Simulation summary

Calculations on rhombohedral TiCaCl6 (space group R-3) with PBEsol yield a volume of the conventional unit cell (hexagonal axes, Z = 3) of 589.5 Å³. Calculations on hexagonal TaAlSe4 (space group P-6m2) with r²SCAN+D3(BJ) yield a cell volume V (6 atoms) of 132.8 Å³. With r²SCAN, we obtain for trigonal AlGa2Pd2 (space group P-3m1) a cell volume V of 80.10 Å³, a number of formula units Z of 1 and a volume per atom of 16.02 Å³. With bond-order (force field), we obtain for CdZnTe2 (space group Pmm2) a conventional cell volume (4 atoms) of 122.4 Å³. With HSE06, we obtain for tetragonal PtB (space group I4/mmm) a conventional cell volume (Z = 4) of 108.4 Å³ and a volume per atom of 13.55 Å³. Calculations on tetragonal IrFe5 (space group P4/mmm) with r²SCAN yield a unit cell volume (Z = 1) of 74.13 Å³. Calculations on orthorhombic MoV11 (space group Immm) with SevenNet-l3i5 (machine-learned potential) yield a volume of the conventional unit cell (24 atoms) of 327.4 Å³. Calculations on tetragonal NiTiK2H6 (space group P4/mmm) with r²SCAN+rVV10 yield a volume of the conventional unit cell of 112.4 Å³, a number of atoms in the cell of 10 and a volume per atom of 11.24 Å³. Calculations on tetragonal AgSc2Si2 (space group P4/mbm) with HSE06 yield a unit cell volume of 178.4 Å³ and a number of formula units Z of 2. With r²SCAN+U, we obtain for monoclinic FeAgF5 (space group C2/c) a unit cell volume (28 atoms) of 391.2 Å³. Calculations on double perovskite IrMgPr2O6 with r²SCAN yield a cell volume of 246.0 Å³ and a number of formula units Z of 2. With LDA, we obtain for trigonal ZnPbS2 (space group P3m1) a conventional cell volume (Z = 3) of 240.7 Å³.